Calculations on GeTe (space group Pmmn) with r2SCAN+rVV10 yield an average Bader volume of Ge of 20.4 Å^3 and an average Bader volume of Te of 33.0 Å^3.
With r2SCAN, we obtain for MgTi4Pt5 (space group P4/mmm) an average Bader volume of Mg of 5.2 Å^3, an average Bader volume of Ti of 9.7 Å^3 and an average Bader volume of Pt of 22.0 Å^3.